According to DFT (r2SCAN), orthorhombic Sc<sub>3</sub>Y in Imm2, No. 44 has an elastic constant (C44) of 30.6 GPa, an elastic constant (C55) of 29.6 GPa and an elastic constant (C66) of 32.0 GPa.
At the r2SCAN+rVV10 level, triclinic C<sub>12</sub>H<sub>13</sub>N<sub>3</sub>O<sub>5</sub> in P-1, No. 2 shows a nearest neighbours (H–O) of 1.02 Å, a nearest neighbours (H–N) of 1.04 Å, a nearest neighbours (C–H) of 1.08 Å, a nearest neighbours (C–O) of 1.23 Å, a nearest neighbours (O–N) of 1.23 Å and a nearest neighbours (C–N) of 1.34 Å.
According to HSE06+D3, tetragonal AlCuSrBaO<sub>3</sub>Te in P4/nmm, No. 129 has a volume of 15.9 Å³ per atom.
According to r2SCAN+rVV10, trigonal Nb<sub>3</sub>SBr<sub>7</sub> in P3m1, No. 156 (300 K) has a lattice thermal conductivity of 4.2 W/(m K), an isotopically pure lattice thermal conductivity of 4.2 W/(m K), a lattice thermal conductivity in 100 nm grains of 2.6 W/(m K), a lattice thermal diffusivity of 2.7 mm²/s, an isochoric heat capacity of 1.54 MJ/(m³ K) and a heat capacity weighted anharmonic linewidth percent of frequency of 0.84.
According to DFT (r2SCAN), orthorhombic Sr<sub>2</sub>BaO<sub>3</sub> in Immm, No. 71 has a calculated smallest direct gap of 2.967 eV.
According to LC-ωPBE, Cu3Al3SiSe8 in P-4 has a calculated smallest direct gap of 7.677 eV.
At the DFT (r2SCAN) level, orthorhombic NbZr<sub>2</sub>C<sub>3</sub> in Pnma, No. 62 shows an elastic constant (C44) of 180 GPa, an elastic constant (C55) of 212 GPa and an elastic constant (C66) of 180 GPa.
At the HISS+SOC level, the (100) surface of RbNaZnS2 in C2/c (10.1 Å film) shows a calculated smallest direct gap of 2.905 eV.